DFT results

crystal  space group  system  method  result
Ga2AlTe3  C2/m  -  r2SCAN+rVV10  elastic constant (C44) 12.6 GPa; elastic constant (C55) 11.3 GPa; elastic constant (C66) 16.8 GPa; elastic constant (C15) 5.1 GPa; elastic constant (C25) 5.3 GPa; elastic constant (C35) 9.4 GPa
GaNb4Te6Se2  Imm2, orthorhombic  -  r2SCAN+rVV10  energy above hull 0.0 meV/atom; cohesive energy 4.56 eV/atom; density 6.70 g/cm³; formation energy with spin-orbit coupling -0.667 eV/atom
Sr-Ag-Au compound SrAgAu10  Pmmm, orthorhombic  -  r2SCAN meta-GGA  mean Bader charge (Sr) 1.52 e; mean Bader charge (Ag) 0.33 e; mean Bader charge (Au) -0.19 e
CeUBr2Cl4  Pm, monoclinic  -  r2SCAN+U  electrons per atom (filled shells, Br 4p) 5.3; band centre from the valence band top (filled shells, Br 4p) -3.18 eV; electrons per atom (filled shells, Cl 3p) 5.4; band centre from the valence band top (filled shells, Cl 3p) -4.01 eV
Pd8Te  I4/mmm  -  r2SCAN meta-GGA  resistivity times mean free path along worst axis 10.9 ×10⁻¹⁶ Ω m²
Ag-Al compound AgAl7  R-3m, rhombohedral  -  r2SCAN meta-GGA  computed band gap 0.00 eV
lithium nickel hydride (LiNiH3)  Pm-3m, cubic  spin-orbit: if heavy  r2SCAN meta-GGA  logarithmic mean energy of the phonons that couple in r2SCAN, with any correction for spin-orbit coupling 75.2 meV; product of λ and the phonons' mean square energy in r2SCAN, with any correction for spin-orbit coupling 3563 meV²
Zn3O(SO4)2  P21/m  electrons  HSE06 + spin-orbit coupling  Seebeck coefficient at 900 K (doping 1e+18 per cm³) -536 μV/K; Seebeck coefficient at 900 K (doping 1e+19 per cm³) -340 μV/K; Seebeck coefficient at 900 K (doping 1e+20 per cm³) -157 μV/K